Simulation summary

With r2SCAN meta-GGA, we obtain for CrNi2Si3 [Pmc21] a NN Ni–Si separation of 2.24 angstrom and a NN Cr–Si separation of 2.37 angstrom.

With r2SCAN+rVV10, we obtain for C9H14Br2N4 [P21/m] a NN C–H separation of 1.08 angstrom, a NN C–N separation of 1.33 angstrom and a NN H–Br separation of 2.58 angstrom.

With r2SCAN meta-GGA, we obtain for Cs3Sr2PuO6 [C2/m] a NN Pu–O separation of 2.17 angstrom, a NN Sr–O separation of 2.56 angstrom and a NN Cs–O separation of 3.00 angstrom.

With r2SCAN meta-GGA, we obtain for Ca4IrGe [C2/c] a NN Ca–Ir separation of 2.90 angstrom and a NN Ca–Ge separation of 3.08 angstrom.

Calculations on Cs7TaO6 [Ibam] with r2SCAN+rVV10 yield a NN Ta–O separation of 1.86 angstrom and a NN Cs–O separation of 2.87 angstrom.

With r2SCAN meta-GGA, we obtain for SrAu2In2 [I4/mmm] a nearest-neighbour spacing d(Au–Au) of 2.74 angstrom, a NN Au–In separation of 2.82 angstrom and a NN Sr–Au separation of 3.47 angstrom.

With r2SCAN meta-GGA, we obtain for Nb2VAu2 [I4/mmm] a NN Nb–V separation of 2.76 angstrom and a NN Nb–Au separation of 2.81 angstrom.

With r2SCAN meta-GGA, we obtain for LaY2Au6 [Immm] a nearest-neighbour spacing d(Au–Au) of 2.75 angstrom, a NN Y–Au separation of 3.00 angstrom and a NN La–Au separation of 3.05 angstrom.